When Lu3Sb2Se [P-3m1] is calculated with r²SCAN, the magnetic moment is 0.00 μB per formula unit.
We ran r²SCAN on NaAsTeO6 [P312] and found that its total spin moment per formula unit is 0.00 μB.
When Zr2Hf6Si7S3 [Cmcm] is calculated with r²SCAN, the total magnetic moment per formula unit is 0.00 μB.
We ran HSE06 on rutile HfO2 [P42/mnm] and found that its magnetic moment is 0.00 μB/formula unit.